Task: estimate the r2SCAN+D4 result for (AsBr2Cl2)(BrCl2) (Cmm2).
Answer: magnetization M 0.00 Bohr magnetons per atom

Task: estimate the PBE result for tetragonal CaCd3In4 (P4/mmm).
Answer: magnetization M 0.00 Bohr magnetons per atom

Task: estimate the r2SCAN+U result for Ag6V2F9 (C2/c) (remark: the magnetic order is undecided).
Answer: magnetization M 0.22 Bohr magnetons per atom

Q: What does PBEsol give for CoPtNi4Cu2 (P3m1) (1 + 1 superlattice)?
A: The magnetization M is 0.50 Bohr magnetons per atom.